Computed values

Crystal	Symmetry	Case	Functional	Remark	Result	measured
GeSb₄S₇	No. 164	-	r2SCAN+rVV10	-	E_hull 87 meV/atom; cohesive energy 3.30 eV per atom; density 4.61 g/cm3; SOC-corrected formation energy -0.224 eV per atom	-
AlAs₁₋ₓPₓ (x = 0.625)–InₓAl₁₋ₓP (x = 0.0625) heterointerface, pseudomorphic on GaP(001)	-	-	HSE06+SOC	-	CBM of In₀.₀₆₂₅Al₀.₉₃₇₅P relative to AlAs₀.₃₇₅P₀.₆₂₅ 0.000 eV; VBM of AlAs₀.₃₇₅P₀.₆₂₅ relative to In₀.₀₆₂₅Al₀.₉₃₇₅P 0.245 eV; theoretical bandgap of AlAs₀.₃₇₅P₀.₆₂₅ 1.904 eV; theoretical bandgap of In₀.₀₆₂₅Al₀.₉₃₇₅P 2.150 eV	-
Fd3̄m LuRh₂(111) deposited on F4̄3m CdTe(110)	-	-	r2SCAN+rVV10	-	d_min (film–substrate) 2.53 angstrom; interface dipole potential step ΔV -0.29 eV	-
amorphous Hf65Ti35 oxide	-	-	r2SCAN+rVV10	a learned potential made the glass	clamped-ion relative permittivity 4.81; zero-frequency dielectric constant 22.8	-
Bi₂In₂Se₅	No. 164	-3% biaxial strain in the (0001) plane	HSE06+D3(BJ)	-	theoretical band-gap energy 0.00 eV	-
Pd₄CaP₂	No. 65	-	DFT-r2SCAN	-	shear modulus G 46.8 GPa; Young's modulus 126 GPa; Poisson's ratio 0.34; density 7.82 g/cm3; B 131 GPa; universal anisotropy index A^U 0.75	-
Cmcm DyCl₃(001) deposited on P6₃mc GaN(101̄0)	-	-	r2SCAN+rVV10	-	separation work 0.48 J/m²; d_min (film–substrate) 2.34 angstrom; interface dipole potential step ΔV 1.72 eV	-
body-centered cubic silver orthophosphate	-	-	DFT-HSE06	-	high-frequency dielectric constant 3.68; RI 1.92; birefringence magnitude 0.000; reflectivity below the band gap 0.099; electronic contribution to the polarizability 12.3 Å³ per formula unit	refractive index 1.975 (cubic H2_1, at 589 nm)
PtK₂As₂Se₆	No. 147	-	r2SCAN+rVV10 shifted to the HSE06 gap	-	theoretical absorption onset relative to the band gap 0.43 eV; absorption threshold for vertical transitions at α = 10 μm⁻¹ 2.27 eV; direct optical absorption coefficient α at λ = 589 nm 9.0 per μm; ideal solar cell efficiency for a 0.5 μm thick absorber with direct absorption only 19.6 %	-
AgTlRbI₃	No. 11	-	r2SCAN+rVV10	-	V/N 42.2 Å^3/atom	-
V₃O₃Cl₂F	No. 87	-	r2SCAN+U	the magnetic order is undecided	highest magnetic moment on any atom 1.53 μ_B; volume magnetization μ_0M 0.15 T; ferromagnetic stabilization energy relative to the lowest competing magnetic order -1 meV per magnetic atom	-
K-terminated KMgF₃(001) (cubic perovskite structure) with a Ta(110) overlayer	-	-	r2SCAN+rVV10	this method failed a lab check: a work of adhesion's change between two substrates	ideal work of separation (W_sep) 0.29 J/m²; W_ad (capped at 2γ_metal) 0.29 J/m²; wetting angle 154 degrees	-
langasite-type CTAS	-	mobile electrons	HSE06+SOC	-	(S²σ/τ)_max at T = 300 K 15 ×10¹⁰ W/(m K² s); (S²σ/τ)_max at T = 600 K 16 ×10¹⁰ W/(m K² s); (S²σ/τ)_max at T = 900 K 13 ×10¹⁰ W/(m K² s)	-
AlNa₃K₆Sb₄(101̄2)	No. 194	terminated by half a plane of K, with Sb beneath, from the bulk band edges	r2SCAN+rVV10	-	surface ionization potential (IP) 2.91 eV	-
hafnium tetrachloride	No. 13	-	r2SCAN+rVV10	-	energy spacing of the two uppermost valence bands 0.00 eV	-
Rh₄Y₅Ge₁₀	No. 127	-	DFT-r2SCAN	-	electric field gradient V_zz at Rh -4.03 ×10²¹ V/m²; EFG asymmetry parameter η at the Rh site 0.65	-
ZnInGaTe4	I-4	-	PET-OMAD-S (machine-learned potential)	-	lowest zone-center optical phonon frequency (negative if imaginary) 51.96 cm-1	-
orthorhombic scandium molybdate	-	substitutional N on the O site (N_O), site 8d at 0.03 0.32 0.42	r2SCAN with HSE06 band edges	-	unpaired-spin count for q = +3 0.00; unpaired-spin count for q = +2 1; unpaired-spin count for q = +1 0.00; unpaired-spin count for q = 0 1; unpaired-spin count for q = -1 0.00	-
ZrWTa₂C₄	No. 65	-	DFT-r2SCAN	-	theoretical band-gap energy 0.00 eV	-
Sn₅GeCl₁₂	No. 12	-	r2SCAN+rVV10	-	nearest-neighbour bond length d(Ge–Cl) 2.70 angstrom; nearest-neighbour bond length d(Sn–Cl) 2.83 angstrom	-
phosphorus pentabromide	No. 129	-	HSE06+D3(BJ)	doubtful: it includes the strain energy of another functional's geometry	formation energy per atom -0.42 eV per atom	PBr5 (Pbcm): formation enthalpy -66 kcal/mol (298 K)
Cu₂SiTe₄	No. 121	-	DFT-HSE06	-	theoretical band-gap energy 0.00 eV	-
Y4GaCSb	Cmcm	-	DFT-r2SCAN	-	nearest-neighbour bond length d(Y–C) 2.38 angstrom; nearest-neighbour bond length d(Y–Ga) 3.07 angstrom; nearest-neighbour bond length d(Y–Sb) 3.11 angstrom	-
HgNa₂GeTeSSe₂	No. 1	-	PET-OMAD-S (machine-learned potential)	-	Hill shear modulus 9.53 GPa; Hill-averaged Young's modulus 25.53 GPa; Hill-averaged Poisson ratio 0.339; polycrystalline longitudinal elastic wave velocity v_l 2.813 km s⁻¹; transverse acoustic velocity v_T in polycrystalline form 1.387 km s⁻¹; Debye temperature Θ_D from the average sound velocity 155.2 K	-
CsCl-type ZnRh(110)	-	6.3 Å film	DFT-PBEsol	-	WF 4.97 eV	-
ordered Sr₀.₅Ca₀.₅Au₃	No. 200	-	DFT-r2SCAN	-	mean Bader effective charge Q_B of Sr 1.40 e; mean Bader effective charge Q_B of Ca 1.45 e; mean Bader effective charge Q_B of Au -0.47 e	-
CsTaB2O6	Pmn21	-	DFT-r2SCAN	-	second-order elastic constant C11 181 GPa; second-order elastic constant C12 55.0 GPa; second-order elastic constant C13 54.8 GPa; second-order elastic constant C22 135 GPa; second-order elastic constant C23 51.5 GPa; second-order elastic constant C33 135 GPa	-
Im3̄m Nb(110) deposited on I4/mcm TiSb₂(110)	-	-	r2SCAN+rVV10	-	separation work 3.32 J/m²; d_min (film–substrate) 2.69 angstrom; contact potential difference V_CPD 0.00 eV	-
Sn₂ZrC₃	No. 44	-	B3LYP	-	theoretical minimum vertical band gap 2.508 eV	-
Co4Ti3Al	Im-3m	-	DFT-r2SCAN	-	total magnetic moment per atom 0.36 μB/atom	-
UCr₂Se₆	No. 12	-	r2SCAN+rVV10	-	E_hull 96 meV/atom; cohesive energy 4.21 eV per atom; density 6.33 g/cm3; SOC-corrected formation energy -0.927 eV per atom	-
Mg₂CaSbAs	No. 156	-	HSE06+SOC	-	n_i(900 K) 1.8e+16 cm⁻³	-